First-principles data

cubic Sc2O3 in Ia-3, holes; HSE06 + SOC; Seebeck coefficient at 900 K and a carrier concentration of 1e+18 cm⁻³ 821 μV K⁻¹; Seebeck coefficient at 900 K and a carrier concentration of 1e+19 cm⁻³ 622 μV K⁻¹; Seebeck coefficient at 900 K and a carrier concentration of 1e+20 cm⁻³ 424 μV K⁻¹; Seebeck coefficient at 900 K and a carrier concentration of 1e+21 cm⁻³ 223 μV K⁻¹
tetragonal Zr<sub>2</sub>NiRuBi<sub>2</sub> in No. 122, n-type conduction; r2SCAN + SOC (remark: The undoped crystal's own electrons and holes change the coefficient by 10 μV/K or more up to 10¹⁸ per cm³ at 600 K and up to 10¹⁹ at 900 K, and the second set's often at heavier doping and lower temperature too. Those values hang on the gap, and on giving electrons and holes the same relaxation time. HSE06 gives these bands a gap of 0.67 eV); Seebeck coefficient at 900 K and a carrier concentration of 1e+18 cm⁻³ -85 μV K⁻¹; Seebeck coefficient at 900 K and a carrier concentration of 1e+19 cm⁻³ -274 μV K⁻¹; Seebeck coefficient at 900 K and a carrier concentration of 1e+20 cm⁻³ -267 μV K⁻¹; Seebeck coefficient at 900 K and a carrier concentration of 1e+21 cm⁻³ -104 μV K⁻¹